| Formula | Space group | System | Method | Direction-averaged surface stress (tensile positive) [N/m] |
|---|---|---|---|---|
| Y6GaAl2 | Immm | (110) surface, ending in half a plane of Ga over Y | r2SCAN | 0.2 |
| YbMg2Bi2(11-21) slab | P-3m1, trigonal | terminated by Mg over Bi | r²SCAN+rVV10 | 0.9 |